CaSn₃ [Pm3̄m] by PBEsol with spin–orbit coupling -> electron-phonon coupling parameter λep 0.43, share of the total EPC constant due to the three lowest-frequency phonon branches 32 %, Tc 0.27 K, superconducting Tc from anisotropic theory 0.27 K, McMillan Tc 0.32 K, superconducting transition temperature from the Allen–Dynes formula 0.32 K
Sc₃ZrN₄ [Cmmm] by DFT-r2SCAN -> electron-phonon coupling parameter λep 0.28, share of the total EPC constant due to the three lowest-frequency phonon branches 11 %, Tc 0.00 K, superconducting Tc from anisotropic theory 0.22 K, electronic specific heat coefficient γ including electron-phonon enhancement 3.7 mJ/(K² mol of formula units), N_↑(EF) + N_↓(EF) 0.15 per eV per atom